Ca4ZnGa2 [R-3m] by r2SCAN meta-GGA → free-carrier plasma energy without interband screening 2.62 eV, lowest of the three principal unscreened plasma energies 2.53 eV, lowest-energy plasmon 10.93 eV, negative of the ratio of the real to the imaginary part of the permittivity at 633 nm 0.17, solar absorptance αs (opaque) 43 %, visible light transmittance of a 10 nm film 34 %
YPdB4 [I4/mmm] by r2SCAN meta-GGA → free-carrier plasma energy without interband screening 2.76 eV, lowest-energy plasmon 18.26 eV, negative of the ratio of the real to the imaginary part of the permittivity at 633 nm 0.08, solar absorptance αs (opaque) 48 %, visible light transmittance of a 10 nm film 35 %, width of the photon-energy range with hyperbolic dispersion 0.00 eV
PrOs2B2 [Fddd] by r2SCAN meta-GGA → free-carrier plasma energy without interband screening 2.87 eV, lowest of the three principal unscreened plasma energies 1.99 eV, lowest-energy plasmon 17.38 eV, solar absorptance αs (opaque) 49 %, visible light transmittance of a 10 nm film 22 %, width of the photon-energy range with hyperbolic dispersion 0.00 eV
Ca2La3Rh2 [C2/m] by r2SCAN meta-GGA → free-carrier plasma energy without interband screening 2.39 eV, lowest of the three principal unscreened plasma energies 1.80 eV, lowest-energy plasmon 10.29 eV, negative of the ratio of the real to the imaginary part of the permittivity at 633 nm 0.26, solar absorptance αs (opaque) 43 %, visible light transmittance of a 10 nm film 33 %
Pt2SnBi [Pmmn] by r2SCAN meta-GGA → free-carrier plasma energy without interband screening 5.38 eV, lowest of the three principal unscreened plasma energies 4.82 eV, lowest-energy plasmon 14.31 eV, negative of the ratio of the real to the imaginary part of the permittivity at 633 nm 0.67, solar absorptance αs (opaque) 31 %, visible light transmittance of a 10 nm film 23 %
Mg2NiCuGa4 [Amm2] by r2SCAN meta-GGA → free-carrier plasma energy without interband screening 5.79 eV, lowest of the three principal unscreened plasma energies 5.12 eV, lowest-energy plasmon 14.48 eV, negative of the ratio of the real to the imaginary part of the permittivity at 633 nm 0.08, solar absorptance αs (opaque) 34 %, visible light transmittance of a 10 nm film 16 %
PdPt6Ge [Fmmm] by r2SCAN meta-GGA → free-carrier plasma energy without interband screening 4.46 eV, lowest of the three principal unscreened plasma energies 3.74 eV, negative of the ratio of the real to the imaginary part of the permittivity at 633 nm 0.64, solar absorptance αs (opaque) 28 %, visible light transmittance of a 10 nm film 19 %, width of the photon-energy range with hyperbolic dispersion 0.00 eV
Dy2Pd2Cd [P4/mbm] by r2SCAN meta-GGA → free-carrier plasma energy without interband screening 4.03 eV, lowest of the three principal unscreened plasma energies 3.50 eV, lowest-energy plasmon 11.31 eV, negative of the ratio of the real to the imaginary part of the permittivity at 633 nm 0.41, solar absorptance αs (opaque) 38 %, visible light transmittance of a 10 nm film 36 %
LaNi2 [C2/m] by r2SCAN meta-GGA → free-carrier plasma energy without interband screening 2.83 eV, lowest of the three principal unscreened plasma energies 2.26 eV, lowest-energy plasmon 9.62 eV, solar absorptance αs (opaque) 42 %, visible light transmittance of a 10 nm film 20 %, width of the photon-energy range with hyperbolic dispersion 0.00 eV
TiNb2B4 [Immm] by r2SCAN meta-GGA → free-carrier plasma energy without interband screening 4.25 eV, lowest of the three principal unscreened plasma energies 4.10 eV, lowest-energy plasmon 22.59 eV, solar absorptance αs (opaque) 43 %, visible light transmittance of a 10 nm film 23 %, width of the photon-energy range with hyperbolic dispersion 0.00 eV
BaPt2GaSn [P4/nmm] by r2SCAN meta-GGA → free-carrier plasma energy without interband screening 3.96 eV, lowest of the three principal unscreened plasma energies 2.83 eV, lowest-energy plasmon 11.72 eV, negative of the ratio of the real to the imaginary part of the permittivity at 633 nm 0.51, solar absorptance αs (opaque) 38 %, visible light transmittance of a 10 nm film 34 %
La2Bi2TeSe [P4mm] by r2SCAN+rVV10 → free-carrier plasma energy without interband screening 4.46 eV, lowest of the three principal unscreened plasma energies 0.46 eV, lowest-energy plasmon 14.64 eV, solar absorptance αs (opaque) 48 %, visible light transmittance of a 10 nm film 53 %, width of the photon-energy range with hyperbolic dispersion 1.44 eV